Simulation summary

* AgCd₂AlS₄ (space group I4̄2m): HSE06 calculated band gap Eg 2.5 eV
* Zr₃Ni₂ (space group Immm): r2SCAN color coordinate L* 81, color coordinate a* 1, color parameter b* 5, chroma C* 5
* alpha-BaV₂(P₂O₇)₂: r²SCAN+U electron effective mass along a 31 m_0, electron effective mass along [010] 32 m_0
* ZrSeS (space group P21/m): r²SCAN+rVV10 Pugh ratio (K/G) 1.45, longitudinal sound velocity vL 3.80 km/s, transverse wave speed cT 2.28 km/s, Debye-averaged speed of sound 2.52 km/s, characteristic Debye temperature Θ 259 K, κL,min 0.55 W m⁻¹ K⁻¹
* LaInF6 (space group Fm-3m), neutral H interstitial, 32-atom cell, from the pure elements: LDA (remark: doubtful: it includes the strain energy of another functional's geometry) ΔEf 2.3 eV
* ZnMoN₂ (space group P6₃/mmc), electrons: r²SCAN + SOC (remark: The undoped crystal's own electrons and holes change the coefficient by 10 μV/K or more up to 10¹⁸ per cm³ at 600 K and up to 10¹⁹ at 900 K, and the second set's often at heavier doping and lower temperature too. Those values hang on the gap, and on giving electrons and holes the same relaxation time. r2SCAN usually makes a gap too narrow. HSE06 gives these bands a gap of 0.98 eV) Seebeck coefficient α for a doping density of 1e+18/cm³ at 300 K -568 μV/K, Seebeck coefficient α for a doping density of 1e+19/cm³ at 300 K -371 μV/K, Seebeck coefficient α for a doping density of 1e+20/cm³ at 300 K -183 μV/K, Seebeck coefficient α for a doping density of 1e+21/cm³ at 300 K -55 μV/K
* CdC4N2H4Cl2 (space group C2/m), electrons: r²SCAN + SOC largest ratio of power factor to scattering time at 300 K 5.1 ×10¹⁰ W/(m K² s), largest ratio of power factor to scattering time at 600 K 9.6 ×10¹⁰ W/(m K² s), largest ratio of power factor to scattering time at 900 K 11 ×10¹⁰ W/(m K² s)
* V₂Ru₃Ir (space group P2/m): r2SCAN imaginary dielectric function ε2 (interband only) at 0.5 eV 84, imaginary dielectric function ε2 (interband only) at 0.75 eV 65, imaginary dielectric function ε2 (interband only) at 1 eV 55, imaginary dielectric function ε2 (interband only) at 1.25 eV 58, imaginary dielectric function ε2 (interband only) at 1.5 eV 50, imaginary dielectric function ε2 (interband only) at 2 eV 51
* La₂PdCu₃Al₄ (space group C222): OFR2 D(E) averaged from about 0.4 eV below to about 0.4 eV above EF 0.646 states/eV per atom
* Fe₂ZrGa (space group Pmma): r2SCAN elastic stiffness C44 84.5 GPa, elastic stiffness C55 28.0 GPa, elastic stiffness C66 79.6 GPa
* K₂AuBr₂Cl₂ (space group Fmmm): r²SCAN+rVV10 density-of-states mass of conduction electrons 3.4 m_0, effective density of states in the conduction band at 300 K 1.6e+20 per cm³, CB1–CB2 separation within the CBM spin channel 1.96 eV, effective mass (holes) 1.8 m_0, valence band DOS mass 6.6 m_0, NV (300 K) 4.2e+20 per cm³
* Cs5Cd2Tl11 (space group Amm2): r2SCAN average partial charge on cesium by Bader partitioning 0.67 e, average partial charge on cadmium by Bader partitioning -0.04 e, average partial charge on thallium by Bader partitioning -0.30 e
* SrRuAsO6 (space group P-31m), random alloy: r2SCAN average ruthenium–oxygen nearest-neighbour (NN) separation 1.94 Å, average arsenic–oxygen nearest-neighbour (NN) separation 1.84 Å
* La2CuInS5 (space group Pnma), at 300 K: r2SCAN 50% thermal conductivity accumulation frequency at 100 nm grain size 47 cm^-1, 90% thermal conductivity accumulation frequency at 100 nm grain size 138 cm^-1
* La2Co4SiGeN2 (space group Amm2), spins ferromagnetic: r2SCAN (remark: doubtful) ΔHf -0.7 eV/atom
* CH₃F₂NOS (space group P1̄), under biaxial strain of +1% in the (100) plane: HISS calculated band gap Eg 7.9 eV
* Nd4GaSbS9 (space group Aea2), 121Sb Mössbauer spectrum: r2SCAN isomeric shift of Sb referred to InSb -4.48 mm/s, e²qQ for Sb 11.45 mm/s, Vzz at the Sb nucleus -26.1 ×10²¹ V/m², asymmetry parameter η of the Sb EFG tensor 0.68
* BaCaNi₃ (space group P3m1): r²SCAN+rVV10 maximum ρλ over the transport axes 41.6 ×10⁻¹⁶ Ω m², transport spin polarization -7 %
* Mn₂Pt₉Sn (space group P4/mmm): r2SCAN ΔHf -0.5 eV/atom
* LaBi(100) (Fm3̄m)/AlF₃(101̄4) (R3̄c): r²SCAN+rVV10 shortest interatomic distance across the interface 2.39 Å, interfacial dipole shift -1.80 eV
* Zr₂Al₄C₅ (space group R3̄m): r2SCAN shear modulus G 138 GPa, Young's modulus (Y) 334 GPa
* CuZn₂AlTe₄ (space group I4̄2m): r²SCAN+rVV10 heat capacity per unit mass at constant volume and 298 K 0.259 J/(g K)
* Cmc21 Si2N2O(110) on R-3c TeO3(01-12): r²SCAN+rVV10 W_sep 2.68 J/m², shortest interatomic distance across the interface 1.44 Å, interfacial dipole shift -2.75 eV
* 1T-tin diselenide (space group P3̄m1): r²SCAN+rVV10 calculated change in the smallest direct energy gap per unit volumetric strain -0.54 eV, modulus of hydrostatic compression 25.0 GPa
* HfZrIn (space group I4mm): r2SCAN real part of the dielectric function at 633 nm 5.4, imaginary part of the relative permittivity at 633 nm 23
* Cd₃In₂Br₈ (space group C2/m): r²SCAN+rVV10 splitting of the top two valence bands 0.09 eV
* crystalline HfTiN2 on amorphous HfO2: r2SCAN (remark: a learned potential made the glass; this method failed its lab check) EWF 3.535 eV
* TeSO₅ (space group P1̄): HSE06 ε∞ 3.44, optical index n 1.86, refractive index anisotropy (Δn) 0.163, reflectance R (hν < Eg) 0.090, electronic polarizability volume 10.0 Å³ per formula unit
* Nb₄Ru₅Co (100) surface (space group C2/m), 13.3 Å thin film: PET-OMat-S (machine-learned potential) γ_surf 2.4 J/m²
* YIrH₆ (space group R3̄m): r2SCAN hole effective mass mh* harmonically averaged over directions 0.308 m_0
* GePb₂SiC₃Sn (space group P1): PET-OMat-S (machine-learned potential) bulk elastic modulus 85 GPa
* V₂CrB₆ (space group P6/mmm): r2SCAN volume 8 Å^3/atom